Calculated properties

r²SCAN gives Y3Au7Sn3 in P63/m an EFG tensor eigenvalue Vzz for Y of -5.74 ×10²¹ V/m² and a ηQ(Y) of 0.25.

r²SCAN predicts that Y2Ni2In in Cmmm has an EFG tensor eigenvalue Vzz for Y of -1.80 ×10²¹ V/m², a ηQ(Y) of 0.35, an EFG tensor eigenvalue Vzz for Ni of 5.06 ×10²¹ V/m², a ηQ(Ni) of 0.65, a modulus of the nickel nuclear quadrupole coupling e²Qq/h of 19.8 MHz and a highest pure quadrupole resonance frequency of nickel of 10.6 MHz.

r²SCAN+rVV10 gives C8H5NiS3Se2 in P21 an EFG tensor eigenvalue Vzz for Ni of 11.8 ×10²¹ V/m², a ηQ(Ni) of 0.94, a modulus of the nickel nuclear quadrupole coupling e²Qq/h of 46.2 MHz and a highest pure quadrupole resonance frequency of nickel of 26.3 MHz.

r²SCAN+rVV10 gives Rb2GeSb2 in Ibam an EFG tensor eigenvalue Vzz for Rb of 4.49 ×10²¹ V/m², a ηQ(Rb) of 0.27, a modulus of the rubidium nuclear quadrupole coupling e²Qq/h of 14.5 MHz, a highest pure quadrupole resonance frequency of rubidium of 7.33 MHz, an EFG tensor eigenvalue Vzz for Ge of -1.01 ×10²¹ V/m² and a ηQ(Ge) of 0.91.

r²SCAN predicts that Rb2K2Au2O in Immm has an EFG tensor eigenvalue Vzz for Rb of -8.54 ×10²¹ V/m², a ηQ(Rb) of 0.81, a modulus of the rubidium nuclear quadrupole coupling e²Qq/h of 27.6 MHz, a highest pure quadrupole resonance frequency of rubidium of 15.2 MHz, an EFG tensor eigenvalue Vzz for K of -5.31 ×10²¹ V/m² and a ηQ(K) of 0.24.

r²SCAN predicts that UH2Te in Pmmn has an EFG tensor eigenvalue Vzz for H of -0.53 ×10²¹ V/m², a ηQ(H) of 0.18, a modulus of the hydrogen nuclear quadrupole coupling e²Qq/h of 0.036 MHz, a highest pure quadrupole resonance frequency of hydrogen of 0.029 MHz, an EFG tensor eigenvalue Vzz for Te of 8.40 ×10²¹ V/m² and a ηQ(Te) of 0.15.

r²SCAN gives Ba2YPd4Sn3 in P-4m2 an EFG tensor eigenvalue Vzz for Ba of 3.87 ×10²¹ V/m², a ηQ(Ba) of 0.65, a modulus of the barium nuclear quadrupole coupling e²Qq/h of 22.1 MHz, a highest pure quadrupole resonance frequency of barium of 11.8 MHz, an EFG tensor eigenvalue Vzz for Y of 10.3 ×10²¹ V/m² and a ηQ(Y) of 0.00.

r²SCAN predicts that Y4ZnInO in Cmcm has an EFG tensor eigenvalue Vzz for Zn of 2.72 ×10²¹ V/m², a ηQ(Zn) of 0.21, a modulus of the zinc nuclear quadrupole coupling e²Qq/h of 8.02 MHz, a highest pure quadrupole resonance frequency of zinc of 2.38 MHz, an EFG tensor eigenvalue Vzz for In of -0.92 ×10²¹ V/m² and a ηQ(In) of 0.92.

r²SCAN+rVV10 predicts that AgCuCdSiTe4 in I-4 has an EFG tensor eigenvalue Vzz for Ag of 0.13 ×10²¹ V/m², a ηQ(Ag) of 0.00, an EFG tensor eigenvalue Vzz for Cu of -1.10 ×10²¹ V/m², a ηQ(Cu) of 0.00, a modulus of the copper nuclear quadrupole coupling e²Qq/h of 5.86 MHz and a highest pure quadrupole resonance frequency of copper of 2.93 MHz.

r²SCAN+U+rVV10 gives PbMnIn2Br6 in P21/c an EFG tensor eigenvalue Vzz for In of 1.47 ×10²¹ V/m², a ηQ(In) of 0.97, a modulus of the indium nuclear quadrupole coupling e²Qq/h of 27.4 MHz and a highest pure quadrupole resonance frequency of indium of 4.21 MHz.

r²SCAN predicts that Sc8OS3 in R-3m has an EFG tensor eigenvalue Vzz for O of 0.02 ×10²¹ V/m², an EFG tensor eigenvalue Vzz for S of -2.54 ×10²¹ V/m², a ηQ(S) of 0.11, a modulus of the sulfur nuclear quadrupole coupling e²Qq/h of 4.27 MHz and a highest pure quadrupole resonance frequency of sulfur of 2.14 MHz.

r²SCAN predicts that Rh4SiB in C2/c has an EFG tensor eigenvalue Vzz for Si of 0.36 ×10²¹ V/m², a ηQ(Si) of 0.52, an EFG tensor eigenvalue Vzz for B of -0.39 ×10²¹ V/m², a ηQ(B) of 0.92, a modulus of the boron nuclear quadrupole coupling e²Qq/h of 0.383 MHz and a highest pure quadrupole resonance frequency of boron of 0.217 MHz.

r²SCAN gives YNiSiN in P4/nmm an EFG tensor eigenvalue Vzz for Y of -5.49 ×10²¹ V/m², a ηQ(Y) of 0.00, an EFG tensor eigenvalue Vzz for Ni of -2.57 ×10²¹ V/m², a ηQ(Ni) of 0.00, a modulus of the nickel nuclear quadrupole coupling e²Qq/h of 10.0 MHz and a highest pure quadrupole resonance frequency of nickel of 5.02 MHz.

r²SCAN gives Ag2AlF6 in P21/c an EFG tensor eigenvalue Vzz for Ag of -9.87 ×10²¹ V/m², a ηQ(Ag) of 0.39, an EFG tensor eigenvalue Vzz for Al of 0.99 ×10²¹ V/m², a ηQ(Al) of 0.35, a modulus of the aluminum nuclear quadrupole coupling e²Qq/h of 3.52 MHz and a highest pure quadrupole resonance frequency of aluminum of 1.03 MHz.

r²SCAN predicts that NdMnSi2 in Cmcm has an EFG tensor eigenvalue Vzz for Mn of 0.73 ×10²¹ V/m², a ηQ(Mn) of 0.68, a modulus of the manganese nuclear quadrupole coupling e²Qq/h of 5.84 MHz and a highest pure quadrupole resonance frequency of manganese of 1.63 MHz.

r²SCAN+U predicts that AgCuSbO4 in Imma has an EFG tensor eigenvalue Vzz for Sb of 9.53 ×10²¹ V/m², a ηQ(Sb) of 0.70, a modulus of the antimony nuclear quadrupole coupling e²Qq/h of 125 MHz and a highest pure quadrupole resonance frequency of antimony of 34.8 MHz.

r²SCAN predicts that Ac2Sc2Ge2C in I4/mmm has an EFG tensor eigenvalue Vzz for Ac of -11.0 ×10²¹ V/m², a ηQ(Ac) of 0.00, an EFG tensor eigenvalue Vzz for Sc of -10.2 ×10²¹ V/m², a ηQ(Sc) of 0.03, a modulus of the scandium nuclear quadrupole coupling e²Qq/h of 54.3 MHz and a highest pure quadrupole resonance frequency of scandium of 11.6 MHz.

r²SCAN+rVV10 predicts that GaC5NH5I3 in P-1 has an EFG tensor eigenvalue Vzz for N of -3.82 ×10²¹ V/m², a ηQ(N) of 0.22, a modulus of the nitrogen nuclear quadrupole coupling e²Qq/h of 1.89 MHz, a highest pure quadrupole resonance frequency of nitrogen of 1.52 MHz, an EFG tensor eigenvalue Vzz for Ga of -1.15 ×10²¹ V/m² and a ηQ(Ga) of 0.26.

r²SCAN predicts that RbLiNbF6 in P-31c has an EFG tensor eigenvalue Vzz for F of 4.52 ×10²¹ V/m² and a ηQ(F) of 0.66.

r²SCAN gives Ag2AsO4 in Fddd an EFG tensor eigenvalue Vzz for O of 11.2 ×10²¹ V/m², a ηQ(O) of 0.73, a modulus of the oxygen nuclear quadrupole coupling e²Qq/h of 6.94 MHz and a highest pure quadrupole resonance frequency of oxygen of 1.92 MHz.

r²SCAN+rVV10 predicts that C18H18ClFeN in P-1 has an EFG tensor eigenvalue Vzz for Cl of 34.1 ×10²¹ V/m², a ηQ(Cl) of 0.11, a modulus of the chlorine nuclear quadrupole coupling e²Qq/h of 67.4 MHz and a highest pure quadrupole resonance frequency of chlorine of 33.8 MHz.

r²SCAN+rVV10 predicts that (H3O)(HF)F in P21/c has an EFG tensor eigenvalue Vzz for O of -13.1 ×10²¹ V/m², a ηQ(O) of 0.13, a modulus of the oxygen nuclear quadrupole coupling e²Qq/h of 8.10 MHz and a highest pure quadrupole resonance frequency of oxygen of 2.42 MHz.

r²SCAN gives Hf2CuZn16 in R3m an EFG tensor eigenvalue Vzz for Cu of -1.60 ×10²¹ V/m², a ηQ(Cu) of 0.00, a modulus of the copper nuclear quadrupole coupling e²Qq/h of 8.48 MHz and a highest pure quadrupole resonance frequency of copper of 4.24 MHz.

r²SCAN gives LaTi2Rh2 in I4/mmm an EFG tensor eigenvalue Vzz for La of 2.87 ×10²¹ V/m², a ηQ(La) of 0.00, a modulus of the lanthanum nuclear quadrupole coupling e²Qq/h of 14.3 MHz, a highest pure quadrupole resonance frequency of lanthanum of 3.06 MHz, an EFG tensor eigenvalue Vzz for Ti of 4.14 ×10²¹ V/m² and a ηQ(Ti) of 0.00.